Simulation summary

Calculations on GaAc (space group Cmcm) with DFT-r2SCAN yield an actinium electric field gradient (V_zz) of 2.56 ×10²¹ V/m², a quadrupole asymmetry parameter for actinium of 0.57, a gallium electric field gradient (V_zz) of -2.50 ×10²¹ V/m², a quadrupole asymmetry parameter for gallium of 0.83, an absolute value of eQV_zz/h at the gallium nucleus of 10.3 MHz and a highest ν_NQR(Ga) of 5.74 MHz. With DFT-r2SCAN, we obtain for GaPt6Si (space group I-42m) a Si 3p PDOS per atom integrated over occupied states of 2.6 and a centre of gravity of the occupied Si 3p states with respect to the Fermi energy of -5.61 eV. Calculations on V_Zn in ZnCd3O4 (space group Pmn21) with DFT-HSE06 (remark: further charges may be stable) yield a charge-state transition level (0/2+) referenced to the VBM of 0.79 eV, a charge-state transition level (0/2+) under the CBM of 0.52 eV, a charge-state transition level (−/0) referenced to the VBM of 0.98 eV, a charge-state transition level (−/0) under the CBM of 0.33 eV, a charge-state transition level (2−/−) referenced to the VBM of 1.19 eV and a charge-state transition level (2−/−) under the CBM of 0.12 eV. With r²SCAN+rVV10 with HSE06 band edges, we obtain for an InGaAs2(100) [zincblende (110)]/ZnGa2Te4(100) junction a hole barrier from the film into the substrate of 0.67 eV and an electron barrier from the substrate into the film of -0.31 eV. Calculations on Cs2SeF6 (space group P-3m1) with DFT-r2SCAN yield a first-order pressure coefficient of the electronic gap of -14.0 meV/GPa, a calculated band gap volume deformation potential of 0.33 eV, a calculated volume deformation potential of the minimum direct band gap of 0.25 eV and a bulk modulus (K) of 23.6 GPa. Calculations on SrAm2Se4 (space group I-42d) with r²SCAN+rVV10 yield a formation energy per atom of -2.0 eV per atom. With PET-OMAD-S (machine-learned potential), we obtain for InRu2Ta (space group Fm-3m) an aggregate compressional wave velocity V_P of 5.351 km/s, a transverse wave speed c_T in a polycrystalline solid of 2.916 km/s and a Θ_D (elastic) of 387.6 K. With r²SCAN+rVV10, we obtain for SnSr2SeS3 (space group Ama2) an electron mass parallel to the c-axis of 0.46 mₑ, an electron effective mass along [010] of 0.54 mₑ and an electron effective mass along a of 0.57 mₑ. Calculations on Cu8Ge2Si (space group Immm) with DFT-r2SCAN yield a volume of 13 Å3/atom. Calculations on C12H15Cl2CoN4O (space group P-1) with r²SCAN+rVV10 yield an electron effective mass at 7° from the a axis of 3.6 mₑ and an effective mass of electrons at an angle of 8° to the crystallographic b axis of 8.6 mₑ. Calculations on the Au2PtIrBa8(10-1) surface (space group P2/m) (2 Ba termination above 2 Ba and IrPtAu2) with DFT-r2SCAN yield a specific surface energy of 0.4 J/m2. With MS-B86bl, we obtain for In2PbFeCl6 (space group R-3) a density of electronic states g(E) within roughly 0.2 eV on either side of the Fermi level of 0.520 states/eV per atom, a spin polarization near the Fermi level of -100 % and a largest local magnetic moment (spin contribution) of 3.535 Bohr magnetons. Calculations on FeV6Ge (space group Pm-3) with DFT-r2SCAN yield an average Fe spin magnetic moment within the atomic sphere of 1.79 Bohr magnetons. With DFT-r2SCAN, we obtain for Eu(NH3)(BH4)2 (space group Pnma) a volume of 9 Å3/atom. With DFT-r2SCAN, we obtain for Tl5Tb3 (space group Cmcm) a K_0 of 62 GPa. Calculations on Rb2NaInF6 (space group Fm-3m) with DFT-r2SCAN yield a nearest-neighbour bond length d(In–F) of 2.08 Å, a nearest-neighbour bond length d(Na–F) of 2.25 Å and a nearest-neighbour bond length d(Rb–F) of 3.06 Å.